{"formula": "Ti₅WIr₄", "sg": "P4/mmm", "xc": "DFT (PBEsol)", "volume of the conventional unit cell [Å³]": 148.0, "number of formula units Z": 1}
{"formula": "cubic ReO3", "sg": "Pm-3m", "xc": "r2SCAN+D3(BJ)-ATM", "conventional cell volume [Å³]": 52.47, "number of atoms in the cell": 4, "volume per atom [Å³]": 13.12}
{"formula": "HfPtGe", "sg": "Pnma", "xc": "PET-MAD-S 1.6 (machine-learned potential)", "volume of the conventional unit cell [Å³]": 201.4, "number of atoms in the cell": 12}
{"formula": "VIOF₆", "sg": "P1̄", "xc": "r2SCAN+D4", "unit cell volume [Å³]": 293.4, "number of formula units Z": 2}